formula  symmetry  functional  calculated band gap [eV]
Sr2BiRuO6  C2/m  HSE06 hybrid DFT  1.28